Computed values

orthorhombic NiV$_2$ in No. 69, +2% biaxial strain in the (010) plane by PBEsol -> softest optical mode frequency at q = 0 (negative if unstable) 143.3 1/cm
rhombohedral HgNi$_3$O$_8$Xe in No. 166, start: HSE06 by DFT (HSE06) -> HSE06 starting-point band gap for G0W0 2.43 eV
hexagonal AlCoDy$_3$S$_7$ in No. 173 by r2SCAN -> max. spin moment in a sphere (excl. 4f moments) 2.42 μ_B, energy of the lowest competing magnetic order relative to the lowest altermagnetic order -20 meV per magnetic atom
Sr6ZrO8 in Fm-3m, neutral Sr vacancy, Sr-rich by r2SCAN -> energy of formation with atoms fixed at their unrelaxed positions 9.39 eV, ΔM$_{tot}$ 1.9 μ_B
orthorhombic Na$_3$OS$_3$V in No. 36, holes by HSE06+SOC -> S at carrier concentration 1e+18 cm⁻³ and T = 900 K 775 μV/K, S at carrier concentration 1e+19 cm⁻³ and T = 900 K 576 μV/K, S at carrier concentration 1e+20 cm⁻³ and T = 900 K 379 μV/K, S at carrier concentration 1e+21 cm⁻³ and T = 900 K 188 μV/K
tetragonal distrontium rhodate in No. 139 by HSE06 -> calculated E$_g$ 0.00 eV
tetragonal InN$_4$ScY$_2$ in No. 123, -1.5% biaxial strain in the (001) plane by M06-2X -> calculated lowest direct bandgap 4.334 eV
monoclinic CaGe$_2$IrLa in No. 12 by r2SCAN -> 3d-projected local density of states at the Fermi level per eV per calcium atom 0.23, 5d-projected local density of states at the Fermi level per eV per lanthanum atom 0.51, 4f-projected local density of states at the Fermi level per eV per lanthanum atom 0.084, 5d-projected local density of states at the Fermi level per eV per iridium atom 0.57, 4s-projected local density of states at the Fermi level per eV per germanium atom 0.023, 4p-projected local density of states at the Fermi level per eV per germanium atom 0.47
tetragonal AuInMg$_2$Se$_4$ in No. 121 by r2SCAN+rVV10 and r2SCAN -> strongest IR peak position 287 1/cm, I$_{IR}$ of the strongest band 517 km/mol, summed IR intensity ΣI_IR 1776 km/mol, highest longitudinal-optic (LO) polar mode frequency 316 1/cm
orthorhombic Ga$_2$GeRh in No. 63 by r2SCAN -> electric field gradient (EFG) V$_{zz}$ at rhodium nuclei 2.96 ×10²¹ V/m², rhodium electric field gradient (EFG) asymmetry parameter 0.17, electric field gradient (EFG) V$_{zz}$ at gallium nuclei -5.75 ×10²¹ V/m², gallium electric field gradient (EFG) asymmetry parameter 0.48, magnitude of e²qQ/h at the Ga site 23.8 MHz, frequency of the uppermost Ga NQR line 12.3 MHz
rhombohedral BrIPb in No. 166 by LDA -> calculated E$_g$ 1.86 eV
strontium chlorapatite (Sr$_5$(PO$_4$)$_3$Cl) by r2SCAN -> formation energy relative to the convex hull 0.0 meV atom⁻¹, E$_{coh}$ 5.76 eV per atom, ρ 4.13 g/cm3
hexagonal Bi$_2$Sc$_6$Zn in No. 189 by r2SCAN -> formation energy from the elements -0.53 eV per atom
Fm-3m CaO(100) on Pm-3m CsPbF3(100) by r2SCAN+rVV10 with HSE06 band edges -> VBM of the film relative to the substrate -1.05 eV, CBM of the film relative to the substrate 1.50 eV
cubic Ag$_3$Pt in No. 221, +2% uniaxial strain along [001], other dimensions held by vdW-DF2 (remark: without LO-TO splitting) -> highest-frequency Γ mode without LO–TO splitting 134 1/cm
monoclinic AcCuSTe in No. 14 by HSE06 -> calculated E$_g$^dir 1.40 eV, calculated energy gap including spin-orbit interaction 1.16 eV